Computed values

At the r²SCAN level, BeZn3Se4 in P-43m (uniaxial strain ∥ [001]: -1.5%) shows an average electron effective mass of 0.16 m₀. At the r²SCAN level, B-type AlP3O9 shows a heat capacity per unit mass at constant volume and 298 K of 0.726 kJ/(kg K). At the HSE06+SOC level, mobile holes (h⁺) in aphthitalite (K1.5Na0.5SO4) (remark: The holes are so heavy that they may hop rather than move in bands, which the calculation assumes) shows a maximum power factor divided by relaxation time at 300 K of 18 ×10¹⁰ W/(m K² s), a maximum power factor divided by relaxation time at 600 K of 19 ×10¹⁰ W/(m K² s) and a maximum power factor divided by relaxation time at 900 K of 18 ×10¹⁰ W/(m K² s). At the r2SCAN shifted to the HSE06 gap+SOC level, Ba2MgBiSb in Cmc21 shows a computed optical absorption onset relative to Eg of 0.21 eV, a direct absorption onset at α = 10 μm⁻¹ of 1.73 eV, a coefficient of direct absorption for 589 nm light of 23 per μm and a maximum theoretical PV efficiency for a 0.5-micrometer-thick absorber (direct absorption only) of 24.4 %. At the r2SCAN+rVV10 level, RbAuI2 in R-3m shows a size of the I NMR quadrupolar coupling CQ of 811 MHz and a highest pure quadrupole resonance frequency of iodine of 243 MHz. At the r²SCAN level, Cd6SnO8 in Fm-3m shows a shear modulus μ of 50.4 GPa, an elastic modulus of 134 GPa, a Poisson's ratio of 0.33, a volumetric mass density of 7.44 g cm⁻³, a modulus of hydrostatic compression of 132 GPa and a universal anisotropic index of 0.02. At the r2SCAN+rVV10 level, Cs2InSn2Br7 in I4/mmm shows a Sn 5s-band center vs. VBM (occupied states) of -6.03 eV, a Sn 5p PDOS per atom integrated over occupied states of 1.6, a Br 4p PDOS per atom integrated over occupied states of 5.5 and a Br 4p-band center vs. VBM (occupied states) of -3.42 eV. According to r2SCAN+rVV10 with HSE06 band edges, nitrogen on the sulfur site (N_{S}) in wurtz-kesterite Ag2CdSnS4 (Wyck. 2a, frac. coords. 0.86 0.18 0.5) has a zero-phonon transition energy for hole capture by the q = -1 defect of 0.86 eV, a relaxation energy E_rel (hole capture, initial charge -1) of 0.21 eV, a mean phonon energy ħω for hole capture at q = -1 of 36 meV, a lower limit of the Huang-Rhys parameter for hole capture at q = -1 of 5.8, a classical activation energy for non-radiative capture of a hole by the defect with charge -1 of 0.50 eV and a luminescence peak if a centre of charge -1 captures a hole radiatively of 0.65 eV. According to r2SCAN shifted to the HSE06 gap, BaBi7Ti6O24 in P1 has a RI (long-wavelength limit) of 2.48, a high-frequency dielectric constant of 6.16, a real refractive index (589 nm) of 2.57, an optical anisotropy Δn in the long-wavelength limit of 0.137, an optical birefringence at 589 nm of 0.152 and a direct absorption onset at α = 1 μm⁻¹ of 1.32 eV. At the r²SCAN level, MgRuSn in I4mm shows an interband ε2 at 0.5 eV of 1.8, an interband ε2 at 0.75 eV of 9.4, an interband ε2 at 1 eV of 11, an interband ε2 at 1.25 eV of 9.7, an interband ε2 at 1.5 eV of 9.1 and an interband ε2 at 2 eV of 28. According to r²SCAN, RbNaN4 in I41/amd has a visible light transmission (VLT) through a 10 nm film of 99 %, a hyperbolic bandwidth of 0.44 eV and an average interband ε₂ between 800 and 2500 nm of 6.4. According to r²SCAN, Mg2GaTaN4 in Pmn21 (at T = 300 K) has an upper cut-off frequency enclosing 50% of the integrated spectral thermal conductivity κ(ω) for 100 nm grains of 104 cm⁻¹ and an upper cut-off frequency enclosing 90% of the integrated spectral thermal conductivity κ(ω) for 100 nm grains of 263 cm⁻¹. According to r²SCAN, Na3Ca2TaS6 in C2/m has an average electron effective mass of 1.10 m₀. According to r²SCAN, Dy5Si3C in P63/mcm has a ΔHf of -0.73 eV atom⁻¹. According to r2SCAN+rVV10, a FrLi2Al6Sb3Te6(001) slab in P-4m2 has a surface ionization energy (IE) calculated with a semilocal XC functional of 1.74 eV and a surface electron affinity χ from a semilocal functional of 0.31 eV. According to r2SCAN+rVV10, K3La2NdTe6 in C2/m has an effective hole mass parallel to b of 0.54 m₀, a hole effective mass along [100] of 0.54 m₀ and an effective hole mass along the ab-plane normal of 2.3 m₀. According to r2SCAN+rVV10, RbNaReBr6 in P-31c has a closest Re–Br contact distance of 2.52 angstrom, a closest Na–Br contact distance of 2.91 angstrom and a closest Rb–Br contact distance of 3.35 angstrom. According to SCAN+rVV10, CaTi2In4 in I4/mmm has a ΔHf of -0.42 eV atom⁻¹. At the r2SCAN+rVV10 shifted to the HSE06 gap level, CsCaNdBr6 in P-31c shows a RI (long-wavelength limit) of 1.71, a high-frequency dielectric constant of 2.93, a real refractive index (589 nm) of 1.74, an optical anisotropy Δn in the long-wavelength limit of 0.002, an optical birefringence at 589 nm of 0.002 and a νd of 31. At the r2SCAN+rVV10 level, C9H7ClN2 in P-1 shows a ΔE(VB1–VB2) of 0.00 eV. According to r²SCAN, PrHfO3F in Fd-3m has a ΔHf of -3.77 eV atom⁻¹. According to r2SCAN+U, NaVH3BP2O10 in C2/c has an energy above the ground-state hull of 0.0 meV/atom and a volumetric mass density of 2.92 g cm⁻³. According to r²SCAN, the (001) surface of Sr3Al2N4 in Pnna (ending in 2 Sr over Sr) has a computed Eg,surf of 1.26 eV. According to r²SCAN, a neutral oxygen vacancy defect (v_{O}) in stillwellite-type LaSiBO5 in P31 (3a position, fractional coordinates 0.55, 0.4, 0.67, oxygen-rich environment) has a formation energy before relaxation of 6.27 eV and a change in net magnetisation of 0.0 μ_B.